First-principles data

With DFT-HSE06, we obtain for IrAgCu3 in Cm a lowest optical phonon at the zone centre (negative if imaginary) of 46.06 cm⁻¹.
Calculations on hafnium aluminum carbide (HfAlC<sub>2</sub>) in #123 (-1.2% uniaxial strain along [001]) with DFT-HSE06 yield a lowest optical phonon at the zone centre (negative if imaginary) of 193.8 cm⁻¹.
Calculations on ScAgAl intermetallic in #187 with MACE-MPA-0 (machine-learned potential) yield a lowest optical phonon at the zone centre (negative if imaginary) of 105.2 cm⁻¹.
With DFT-r2SCAN, we obtain for K2CuIrH6 in P-3m1 (+1% biaxial strain in the (0001) plane, other dimensions held) a lowest optical phonon at the zone centre (negative if imaginary) of -55.49 cm⁻¹.
With DFT-PBEsol, we obtain for Ba2ScAuO4 in P4/mmm a lowest optical phonon at the zone centre (negative if imaginary) of 67.52 cm⁻¹, a mean electronic relative permittivity of 4.963, a long-wavelength refractive index (mean over directions) of 2.228 and a birefringence (extraordinary less ordinary index) of 0.158.
Calculations on Ag<sub>4</sub>CuAl<sub>5</sub> intermetallic in #123 with MACE-MPA-0 (machine-learned potential) yield a lowest optical phonon at the zone centre (negative if imaginary) of 21.95 cm⁻¹.
Calculations on Ir<sub>3</sub>Ga<sub>2</sub>Al intermetallic in #123 (+0.75% biaxial strain in the (001) plane) with DFT-PBEsol yield a lowest optical phonon at the zone centre (negative if imaginary) of 70.46 cm⁻¹.
With MACE-MPA-0 (machine-learned potential), we obtain for lanthanum platinum copper silicide (LaPt<sub>2</sub>CuSi<sub>2</sub>) in #164 a lowest optical phonon at the zone centre (negative if imaginary) of 60.05 cm⁻¹.
With DFT-PBEsol, we obtain for scandium gallium oxide (Sc<sub>3</sub>GaO) in #221 (on the lattice of Sc3FeO) a lowest optical phonon at the zone centre (negative if imaginary) of 153.8 cm⁻¹.
Calculations on ScAgGaSn intermetallic in #47 with PET-OMat-S (machine-learned potential) yield a lowest optical phonon at the zone centre (negative if imaginary) of 62.77 cm⁻¹.
With DFT-r2SCAN, we obtain for SnO<sub>2</sub> (tin dioxide) in #61 (+1.5% biaxial strain in the (001) plane, other dimensions held) a lowest optical phonon at the zone centre (negative if imaginary) of 54.51 cm⁻¹.
With PET-OMat-S (machine-learned potential), we obtain for hafnium gallium nitride (Hf<sub>2</sub>GaN) in #166 a lowest optical phonon at the zone centre (negative if imaginary) of 99.63 cm⁻¹.
With DFT-r2SCAN, we obtain for aluminum tungsten oxide (Al<sub>2</sub>WO<sub>6</sub>) in #162 (-1.2% biaxial strain in the (0001) plane) a lowest optical phonon at the zone centre (negative if imaginary) of 270.5 cm⁻¹, a mean electronic relative permittivity of 4.827, a long-wavelength refractive index (mean over directions) of 2.197 and a birefringence (extraordinary less ordinary index) of 0.178.
With vdW-DF, we obtain for MgTe in R-3m (+1% uniaxial strain along [11-20]) a lowest optical phonon at the zone centre (negative if imaginary) of 53.52 cm⁻¹.
Calculations on yttrium copper manganese germanide (YCuMnGe<sub>2</sub>) in #119 with MACE-MPA-0 (machine-learned potential) yield a lowest optical phonon at the zone centre (negative if imaginary) of 95.63 cm⁻¹.
With SevenNet-l3i5 (machine-learned potential), we obtain for CaNbB4 in P6/mmm a lowest optical phonon at the zone centre (negative if imaginary) of 178.6 cm⁻¹.
With DFT-r2SCAN, we obtain for SnCdSSe in #166 (on the lattice of PbSnSSe) a lowest optical phonon at the zone centre (negative if imaginary) of -89.37 cm⁻¹.
Calculations on TaCu<sub>2</sub> intermetallic in #191 with DFT-r2SCAN yield a lowest optical phonon at the zone centre (negative if imaginary) of 98.58 cm⁻¹, a resistivity from phonons at 300 K (in the basal plane) of 42.57 μΩ cm, a resistivity from phonons at 300 K (along c) of 5.081 μΩ cm, an electron-phonon coupling constant λ of 0.256 and an electrons' mean free path at 300 K of 11.19 nm.
Calculations on Heusler TiCo2Sn in Fm-3m with DFT-r2SCAN yield a lowest optical phonon at the zone centre (negative if imaginary) of 210.7 cm⁻¹.
Calculations on chalcopyrite copper gallium diselenide in #122 (+1% biaxial strain in the (100) plane, other dimensions held) with HISS yield a lowest optical phonon at the zone centre (negative if imaginary) of 68.79 cm⁻¹.
With DFT-PBEsol, we obtain for SrCa<sub>2</sub>Al intermetallic in #123 a lowest optical phonon at the zone centre (negative if imaginary) of 65.74 cm⁻¹, a resistivity from phonons at 300 K (in the basal plane) of 37.35 μΩ cm, a resistivity from phonons at 300 K (along c) of 26.84 μΩ cm, an electron-phonon coupling constant λ of 0.348 and an electrons' mean free path at 300 K of 5.472 nm.
With PET-MAD-S 1.6 (machine-learned potential), we obtain for ordered Mg<sub>0.125</sub>Hg<sub>0.875</sub>S<sub>0.125</sub>Se<sub>0.875</sub> in #156 a lowest optical phonon at the zone centre (negative if imaginary) of 14.24 cm⁻¹.
Calculations on Mg4ZnO5 in Immm (-3% biaxial strain in the (010) plane) with DFT-PBEsol yield a lowest optical phonon at the zone centre (negative if imaginary) of 163.8 cm⁻¹, a mean lattice thermal conductivity at 300 K of 21.23 W/(m K) and a mean lattice thermal conductivity at 300 K with a single isotope of each element of 22.09 W/(m K).
Calculations on Sn3S5Se in Cm with HSE06+D3(BJ) yield a lowest optical phonon at the zone centre (negative if imaginary) of 53.94 cm⁻¹.